According to r²SCAN, Sc6As2P3Te in C2/m has a distance to the convex hull of 25 meV atom⁻¹, a cohesive energy of the solid of 5.14 eV/atom, a total DOS at the Fermi energy of 0.19 per eV per atom, an unenhanced Sommerfeld coefficient γ of 5.4 mJ/(mol K²), a calculated density of 4.35 g/cc and a heat of formation with spin-orbit effects included of -1.615 eV/atom.
According to r²SCAN, Sr3Au3Sn2 in Cmcm has a distance to the convex hull of 83 meV atom⁻¹, a cohesive energy of the solid of 3.50 eV/atom, a total DOS at the Fermi energy of 0.54 per eV per atom, an unenhanced Sommerfeld coefficient γ of 10.16 mJ/(mol K²), a calculated density of 8.17 g/cc and a heat of formation with spin-orbit effects included of -0.743 eV/atom.
According to r²SCAN, Rh2Se3 in R-3c has a distance to the convex hull of 5 meV atom⁻¹, a cohesive energy of the solid of 4.20 eV/atom, a total DOS at the Fermi energy of 0.05 per eV per atom, an unenhanced Sommerfeld coefficient γ of 0.65 mJ/(mol K²) and a calculated density of 7.74 g/cc.
According to r²SCAN, Ti2Rh5Ir in Pbam has a distance to the convex hull of 0.0 meV atom⁻¹, a cohesive energy of the solid of 6.15 eV/atom, a total DOS at the Fermi energy of 0.74 per eV per atom, an unenhanced Sommerfeld coefficient γ of 14.00 mJ/(mol K²), a calculated density of 11.9 g/cc and a heat of formation with spin-orbit effects included of -0.691 eV/atom.
According to r²SCAN+U, CrTaO5 in Pnma has a distance to the convex hull of 74 meV atom⁻¹, a total DOS at the Fermi energy of 0.16 per eV per atom, an unenhanced Sommerfeld coefficient γ of 2.59 mJ/(mol K²), a calculated density of 4.57 g/cc and a heat of formation with spin-orbit effects included of -2.418 eV/atom.
According to r²SCAN, Mg3Si2 in C2/c has a distance to the convex hull of 146 meV atom⁻¹, a cohesive energy of the solid of 2.93 eV/atom, a total DOS at the Fermi energy of 0.22 per eV per atom, an unenhanced Sommerfeld coefficient γ of 2.60 mJ/(mol K²) and a calculated density of 2.25 g/cc.
According to r²SCAN, Sr2Ni15Cu2 in R-3m has a distance to the convex hull of 44 meV atom⁻¹, a cohesive energy of the solid of 4.25 eV/atom, a total DOS at the Fermi energy of 0.97 per eV per atom, an unenhanced Sommerfeld coefficient γ of 43.5 mJ/(mol K²) and a calculated density of 8.01 g/cc.
At the r²SCAN level, Zr2CuAu3Al2 in P3m1 shows a distance to the convex hull of 24 meV atom⁻¹, a cohesive energy of the solid of 4.64 eV/atom, a total DOS at the Fermi energy of 0.50 per eV per atom, an unenhanced Sommerfeld coefficient γ of 9.52 mJ/(mol K²), a calculated density of 10.44 g/cc and a heat of formation with spin-orbit effects included of -0.587 eV/atom.
At the r²SCAN level, Co3Ni12Ir in P4/mmm shows a distance to the convex hull of 31 meV atom⁻¹, a cohesive energy of the solid of 4.80 eV/atom, a total DOS at the Fermi energy of 1.08 per eV per atom, an unenhanced Sommerfeld coefficient γ of 40.6 mJ/(mol K²), a calculated density of 10.22 g/cc and a heat of formation with spin-orbit effects included of 0.017 eV/atom.
At the r²SCAN level, LaPdZn11 in C2/m shows a distance to the convex hull of 41 meV atom⁻¹, a cohesive energy of the solid of 2.15 eV/atom, a total DOS at the Fermi energy of 0.32 per eV per atom, an unenhanced Sommerfeld coefficient γ of 9.8 mJ/(mol K²) and a calculated density of 7.78 g/cc.
According to r²SCAN, TiAl in Cmcm has a distance to the convex hull of 55 meV atom⁻¹, a cohesive energy of the solid of 4.53 eV/atom, a total DOS at the Fermi energy of 0.72 per eV per atom, an unenhanced Sommerfeld coefficient γ of 3.38 mJ/(mol K²) and a calculated density of 3.80 g/cc. When TiAl (L1_0, P4/mmm) is measured, the cohesive energy is 4.51 eV per atom. When TiAl (γ, tetragonal, P4/mmm) is measured, the density is 3.84 g/cm³.
According to r²SCAN+U, NiRhBO5 in P-1 has a distance to the convex hull of 146 meV atom⁻¹, a total DOS at the Fermi energy of 0.25 per eV per atom, an unenhanced Sommerfeld coefficient γ of 4.72 mJ/(mol K²) and a calculated density of 5.56 g/cc.